DFT results

r2SCAN+rVV10 run on amorphous Ta82Zr10Si8 oxide (remark: a learned potential made the glass) finished: harmonic vibrational heat capacity per unit mass at 500 K = 0.374 J/(g K), harmonic vibrational heat capacity per unit mass at 600 K = 0.389 J/(g K)
r²SCAN run on rhombohedral Sc4MnGa3 [R-3m] finished: zz component of the Mn electric-field-gradient tensor in its principal axis system = -2.47 ×10²¹ V/m², asymmetry parameter η of the Mn EFG tensor = 0.00, magnitude of CQ(Mn) = 19.7 MHz, highest nuclear quadrupole resonance frequency of manganese = 5.92 MHz
r²SCAN run on orthorhombic NbPt5 [Cmmm] finished: unscreened Drude plasma energy = 4.46 eV, minimum unscreened plasma energy over polarizations = 3.63 eV, total solar absorptance of an opaque surface = 36 %, daylight transmission at 10 nm thickness = 10 %, spectral width of the hyperbolic regime = 0.00 eV, average imaginary part of the interband relative permittivity (800–2500 nm) = 42
PET-OMat-S (machine-learned potential) run on rhombohedral Li3In2 [R-3m], -1% isotropic strain within the (0001) plane finished: E_strain = 1.076 meV per atom, average in-plane stress (tensile positive) = -0.939 GPa
Boltzmann equation in the hybrid HSE06, with Cu's mass set to 16 run on tetragonal YCuOSe [P4/nmm], temperature: 300, mass of: Cu, mass: 16.0 finished: ⟨κl⟩ (300 K, BTE, HSE06, one element assigned a different mass) = 3.98 W m⁻¹ K⁻¹, lattice thermal conductivity along the most conductive direction at 300 K from the Boltzmann transport equation (HSE06, atomic mass of one element changed) = 5.12 W m⁻¹ K⁻¹, lattice thermal conductivity along the least conductive direction at 300 K (BTE, HSE06, atomic mass of one element changed) = 1.71 W m⁻¹ K⁻¹, HSE06 BTE anisotropy factor of κ_lat (max/min over directions) at T = 300 K with the mass of one atomic species changed = 2.99, HSE06-BTE mean phonon thermal conductivity κph at 300 K with no isotope disorder and the mass of one element substituted = 4.00 W m⁻¹ K⁻¹, average phonon linewidth-to-frequency ratio at 300 K from the HSE06 Boltzmann transport equation with the mass of one element altered = 4.57 %
r²SCAN run on triclinic ordered CaZr0.25Ti0.75SiO5 [P-1] finished: electron effective mass me* (3° off the b-axis) = 0.77 mₑ, electron effective mass at 3° from the normal to the bc plane = 16 mₑ
r2SCAN+rVV10 run on triclinic C19H14FNO2 [P-1] finished: distance to the convex hull = 243 meV per atom, cohesion energy = 5.29 eV atom⁻¹, D_calc = 1.45 g cm⁻³
r²SCAN run on hexagonal CeNiGa [P-62m] finished: atomic volume = 17.9 Å^3/atom
HSE run on trigonal Sc3AgIn2 [P-3m1], Ag-site Cd (Cd(Ag)), 1 in every 6 substituted finished: mean density of states in a window of roughly ±0.4 eV centred on EF = 0.531 states/eV per atom
r²SCAN run on orthorhombic LaMg5Pt2 [Immm] finished: imaginary part of the dielectric constant due to interband transitions at 0.5 eV = 86, imaginary part of the dielectric constant due to interband transitions at 0.75 eV = 62, imaginary part of the dielectric constant due to interband transitions at 1 eV = 39, imaginary part of the dielectric constant due to interband transitions at 1.25 eV = 24, imaginary part of the dielectric constant due to interband transitions at 1.5 eV = 20, imaginary part of the dielectric constant due to interband transitions at 2 eV = 11
r2SCAN + SOC run on cobaltite (cobalt sulfarsenide) finished: valence-band spin splitting Δv = 17 meV, spin-splitting energy ΔE (CB) = 4 meV
r2SCAN+rVV10 run on hexagonal scandium diboride (10-11)/rhombohedral gallium oxide (10-11) interface, coincidence cell 3 (remark: this method failed a lab check: work of separation) finished: work of separation per unit area = 2.78 J/m²